First-principles data

Formula; Space group; Functional; Electron effective mass [electron masses]
triclinic CH₃NH₃C₄H₅O₆; P1, No. 1; r²SCAN+rVV10; 8.90
Sr2PbPuO6; P21/c; r2SCAN; 15.00
C18H18Cl2N2; P21/c; r²SCAN+rVV10; 4.60
tetragonal LiFe(HPO₃)₂; I-42d, No. 122; r²SCAN+U; 47.00
monoclinic RbNaMnCl₄; P2₁/m, No. 11; r²SCAN+U+rVV10; 0.55
stannite Cu₂BeSnS₄; -; r2SCAN; 0.21
orthorhombic aluminum antimonate; Cmmm, No. 65; HSE06 with spin-orbit coupling where it matters, over all directions; 0.32
triclinic Rb₂Ag(BF₄)F₂; P1, No. 1; r2SCAN; 0.76